Sr2VS4 in P21/m / HSE06 / computed direct gap Eg^dir: 1.95 eV
Nb3Mo3PtAl in R3, neutral Mo-on-Nb antisite, 32-atom cell, from the pure elements / PBEsol / formation energy: 0.2 eV
chalcopyrite MgSnP2 / r2SCAN+rVV10 / density: 3.44 g/cm3 / cohesive energy Ec: 3.50 eV/atom
Ti4TaPt5 intermetallic in P4/mmm / r²SCAN / mean net atomic charge of Ti from Bader analysis: 1.41 e / mean net atomic charge of Ta from Bader analysis: 1.18 e / mean net atomic charge of Pt from Bader analysis: -1.36 e